With r2SCAN, we obtain for intermetallic Sc2TiPt3 (space group Immm) a Drude plasma frequency of 3.66 eV, a root-mean-square Fermi velocity of 4.45 ×10⁵ m/s, a product of electrical resistivity ρ and carrier mean free path λ of 18.2 ×10⁻¹⁶ Ω m², a smallest intraband plasma frequency of 1.80 eV, a largest principal plasma frequency of 5.01 eV and a product of resistivity and electron mean free path along the most favourable axis of 11.1 ×10⁻¹⁶ Ω m².